Cu5PdLa3 (#189)
functional: r2SCAN meta-GGA
conventional cell volume: 182.8 Å³
number of formula units Z: 1